Li3LuAs2 in P-3m1
functional: r²SCAN shifted to the HSE06 gap
calculated absorption onset energy minus bandgap: 1.30 eV
lowest photon energy with direct absorption coefficient α_dir ≥ 10 μm⁻¹: 2.09 eV
direct absorption coefficient at 589 nm: 10 per μm
η_max of an ideal 0.5 μm thick solar cell (direct transitions only): 5.0 %

FeSn2 in Fmmm
functional: PBEsol
N(E) within ~0.4 eV of EF: 0.546 states/eV per atom
largest single-site spin moment (m_max): 1.661 Bohr magnetons
lab value: FeSn2 (tetragonal, I4/mcm): ordered moment 1.6 μB (for Fe, neutron diffraction)

BaGeHgTe4(111) surface in Ama2
functional: r²SCAN+rVV10
surface energy per unit area: 0.43 J/m²

AsCu3 in Pm-3m
functional: r2SCAN
wavenumber of the lowest-lying optical phonon at the Brillouin zone centre (negative if imaginary): -97.38 cm-1

YMg4Ag2 in Cmmm
functional: r2SCAN
Y 4d orbital occupancy per atom: 2.2
band center ε_4d − EF of occupied Y states: -1.62 eV
Ag 4d orbital occupancy per atom: 9.8
band center ε_4d − EF of occupied Ag states: -5.31 eV

I41/amd MoB(001) on Fm-3m CaO(100)
functional: r²SCAN+rVV10
remark: this method failed a lab check: work of separation
work of interfacial separation: 0.873 J/m²

FeCH3PO3·H2O in P21
functional: r²SCAN+rVV10
iron electric field gradient (Vzz): 16.4 ×10²¹ V/m²
(Vxx − Vyy)/Vzz at the Fe site: 0.23
carbon electric field gradient (Vzz): 0.107 ×10²¹ V/m²
(Vxx − Vyy)/Vzz at the C site: 1
phosphorus electric field gradient (Vzz): -3.04 ×10²¹ V/m²
(Vxx − Vyy)/Vzz at the P site: 0.81

Au3Sc in I4/mmm
functional: r2SCAN
hyperbolic bandwidth: 0.00 eV
mean ε2 over 800–2500 nm (interband only, no Drude term): 32

Al4Fe7Ga in P-3m1
functional: HSE06
remark: doubtful: it includes the strain energy of another functional's geometry
heat of formation: -0.09 eV per atom

Rh2Pd3 in R-3m, at 6 GPa
functional: r2SCAN
relative change in volume ΔV/V0: -2.536 %

Hf3Ta2Si3B in P63/mcm
functional: Meep, on r²SCAN
extinction ratio of the wire grid at 365 nm: 31.7 dB
wire grid polarizer transmission (365 nm): 65 %

Ca5Ge2P6 in Pbam
functional: r2SCAN
me*: 0.18 m0

MoNi in Cmcm
functional: r2SCAN
unscreened Drude ħω_p: 5.70 eV
minimum principal-axis bare plasma energy ħω_p,min: 3.85 eV
lowest plasmon energy: 15.55 eV
solar absorptance of an opaque sample: 34 %
visible light transmission (VLT) through a 10 nm film: 10 %
hyperbolic bandwidth: 0.00 eV

HfPd5 in C2/m
functional: r2SCAN
ħω_p: 4.32 eV
Fermi velocity vF (rms): 5.70 ×10⁵ m/s
product of resistivity and mean free path: 16.4 ×10⁻¹⁶ Ω m²
minimum plasma energy ħω_p: 3.64 eV
maximum plasma energy ħω_p: 5.07 eV
ρ0λ along the best axis: 12.5 ×10⁻¹⁶ Ω m²

AgIn4Ga in I4/mcm
functional: r2SCAN
In–Ga nearest-neighbor distance: 2.96 Å
Ag–Ga nearest-neighbor distance: 2.97 Å

CsPaSb2 in R-3m
functional: r²SCAN+rVV10
effective hole mass parallel to the ab plane: 1.1 m0
hole mass parallel to the c-axis: 2.8 m0